compound; space group; method; result
SrCu2Te2O6Cl2; #4; r²SCAN+U; "main component Vzz of the EFG tensor at Sr -6.95 ×10²¹ V/m²; asymmetry parameter η of the Sr EFG tensor 0.41; modulus of the strontium nuclear quadrupole coupling e²Qq/h 51.3 MHz; Sr NQR frequency ν_NQR (highest line) 8.43 MHz"
MgRh6Ir; Fm-3m; DFT-r2SCAN; "main component Vzz of the EFG tensor at Mg 0.00 ×10²¹ V/m²; main component Vzz of the EFG tensor at Rh 3.63 ×10²¹ V/m²; asymmetry parameter η of the Rh EFG tensor 0.74; main component Vzz of the EFG tensor at Ir 0.00 ×10²¹ V/m²"
Ti3C2Bi; #194; DFT-r2SCAN; "main component Vzz of the EFG tensor at C 0.52 ×10²¹ V/m²; asymmetry parameter η of the C EFG tensor 0.00; main component Vzz of the EFG tensor at Bi -57.8 ×10²¹ V/m²; asymmetry parameter η of the Bi EFG tensor 0.00; modulus of the bismuth nuclear quadrupole coupling e²Qq/h 590 MHz; Bi NQR frequency ν_NQR (highest line) 98.4 MHz"
vanadium triiodide (VI3); #15; r²SCAN+U+rVV10; "main component Vzz of the EFG tensor at V -6.92 ×10²¹ V/m²; asymmetry parameter η of the V EFG tensor 0.54; modulus of the vanadium nuclear quadrupole coupling e²Qq/h 8.70 MHz; V NQR frequency ν_NQR (highest line) 1.81 MHz"
CuNi2TeO6; P1; r²SCAN+U; "main component Vzz of the EFG tensor at Cu -23.7 ×10²¹ V/m²; asymmetry parameter η of the Cu EFG tensor 0.23; modulus of the copper nuclear quadrupole coupling e²Qq/h 126 MHz; Cu NQR frequency ν_NQR (highest line) 63.5 MHz; main component Vzz of the EFG tensor at Te -7.10 ×10²¹ V/m²; asymmetry parameter η of the Te EFG tensor 0.09"
Al2Au3Mn; #65; DFT-r2SCAN; "main component Vzz of the EFG tensor at Mn 0.99 ×10²¹ V/m²; asymmetry parameter η of the Mn EFG tensor 0.38; modulus of the manganese nuclear quadrupole coupling e²Qq/h 7.93 MHz; Mn NQR frequency ν_NQR (highest line) 2.31 MHz"
Pd8AuBi2; Imm2; DFT-r2SCAN; "main component Vzz of the EFG tensor at Bi 18.7 ×10²¹ V/m²; asymmetry parameter η of the Bi EFG tensor 0.88; modulus of the bismuth nuclear quadrupole coupling e²Qq/h 190 MHz; Bi NQR frequency ν_NQR (highest line) 29.6 MHz"
CeTlTe2; #166; r²SCAN+rVV10; "main component Vzz of the EFG tensor at Tl -2.33 ×10²¹ V/m²; asymmetry parameter η of the Tl EFG tensor 0.00; main component Vzz of the EFG tensor at Te 3.56 ×10²¹ V/m²; asymmetry parameter η of the Te EFG tensor 0.01"
AgNaRb2F6; #225; DFT-r2SCAN; "main component Vzz of the EFG tensor at Rb 0.00 ×10²¹ V/m²; main component Vzz of the EFG tensor at Na 0.00 ×10²¹ V/m²; main component Vzz of the EFG tensor at Ag 0.00 ×10²¹ V/m²; main component Vzz of the EFG tensor at F 13.3 ×10²¹ V/m²; asymmetry parameter η of the F EFG tensor 0.00"
Zn3Pd2Mg2; #12; DFT-r2SCAN; "main component Vzz of the EFG tensor at Mg -1.19 ×10²¹ V/m²; asymmetry parameter η of the Mg EFG tensor 0.53; modulus of the magnesium nuclear quadrupole coupling e²Qq/h 5.74 MHz; Mg NQR frequency ν_NQR (highest line) 1.64 MHz; main component Vzz of the EFG tensor at Pd 6.27 ×10²¹ V/m²; asymmetry parameter η of the Pd EFG tensor 0.43"
RhMn2S4; #12; DFT-r2SCAN; "main component Vzz of the EFG tensor at Mn -1.31 ×10²¹ V/m²; asymmetry parameter η of the Mn EFG tensor 0.08; modulus of the manganese nuclear quadrupole coupling e²Qq/h 10.5 MHz; Mn NQR frequency ν_NQR (highest line) 3.14 MHz; main component Vzz of the EFG tensor at Rh -3.73 ×10²¹ V/m²; asymmetry parameter η of the Rh EFG tensor 0.15"
GaScY2N; #123; DFT-r2SCAN; "main component Vzz of the EFG tensor at Y -15.1 ×10²¹ V/m²; asymmetry parameter η of the Y EFG tensor 0.02; main component Vzz of the EFG tensor at Sc -10.1 ×10²¹ V/m²; asymmetry parameter η of the Sc EFG tensor 0.00; modulus of the scandium nuclear quadrupole coupling e²Qq/h 53.9 MHz; Sc NQR frequency ν_NQR (highest line) 11.5 MHz"